Simulation summary

Calculations on tetragonal InTi2ScC in P4/mmm with PBEsol+DMFT yield a γ_el of 9.535 mJ/(mol K²).

Calculations on A15 PtNb3 in Pm-3n with PBEsol+DMFT yield a γ_el of 17.252 mJ/(mol K²).

Calculations on tetragonal Au2Ni in I4/mmm with PBEsol+DMFT yield a γ_el of 7.200 mJ/(mol K²).

Calculations on rhombohedral CuLaO3 in R-3c (+1.2% uniaxial strain along [0001]) with PBEsol+DMFT yield a γ_el of 3.660 mJ/(mol K²).

Calculations on tetragonal Cu4NiRh in P4/mmm with PBEsol+DMFT yield a γ_el of 15.792 mJ/(mol K²).

With PBEsol+DMFT, we obtain for orthorhombic Cu3Pt2Co in Pmmm (+1.5% biaxial strain in the (001) plane, other dimensions held) a γ_el of 58.452 mJ/(mol K²).

Calculations on cubic Ni3FeS4 in P-43m (+3% biaxial strain in the (001) plane, other dimensions held) with PBEsol+DMFT yield a γ_el of 30.992 mJ/(mol K²).

With PBEsol+DMFT, we obtain for cubic VCo in Pm-3m (+1% uniaxial strain along [110], other dimensions held) a γ_el of 26.02 mJ/(mol K²).